Computed values

## ordered InAs$_{0.25}$P$_{0.75}$ [P$\bar{4}$3m, #215]
r2SCAN+rVV10 results
one-dimensional rms displacement of In atoms at 0 K: 0.041 Å
one-dimensional rms displacement of As atoms at 0 K: 0.042 Å
one-dimensional rms displacement of P atoms at 0 K: 0.050 Å